Simulation summary

NbZrCN (Pmma, #51) was studied in LAK, where its unit cell volume (8 atoms) equals 96.60 Å³.
Within SevenNet-l3i5 (machine-learned potential), W2ZnAl intermetallic (P4/mmm, #123) is found to have a unit cell volume of 60.75 Å³ and a number of formula units Z of 1.